r²SCAN run on BaMgRhIn₃ (Pmma) finished: energy above the hull (EAH) = 42 meV/atom, energy of cohesion = 3.27 eV/atom, DOS at the Fermi level = 0.58 per eV per atom, Sommerfeld parameter γ from the bare DOS at EF = 8.16 mJ/(mol K²), density = 6.70 g/cm³
r²SCAN run on Ac₂PuN₄ (I4/mmm) finished: energy above the hull (EAH) = 4 meV/atom, energy of cohesion = 5.50 eV/atom, DOS at the Fermi level = 0.27 per eV per atom, Sommerfeld parameter γ from the bare DOS at EF = 4.55 mJ/(mol K²), density = 10.4 g/cm³, energy of formation including the spin-orbit interaction = -1.359 eV/atom
r2SCAN+rVV10 run on AuBrF (Imma) finished: energy above the hull (EAH) = 71 meV/atom, energy of cohesion = 2.61 eV/atom, DOS at the Fermi level = 0.18 per eV per atom, Sommerfeld parameter γ from the bare DOS at EF = 1.29 mJ/(mol K²), density = 6.86 g/cm³, energy of formation including the spin-orbit interaction = -0.543 eV/atom
r²SCAN run on Zr₂Sn (P4/nmm) finished: energy above the hull (EAH) = 43 meV/atom, energy of cohesion = 5.40 eV/atom, DOS at the Fermi level = 0.60 per eV per atom, Sommerfeld parameter γ from the bare DOS at EF = 4.23 mJ/(mol K²), density = 7.23 g/cm³, energy of formation including the spin-orbit interaction = -0.522 eV/atom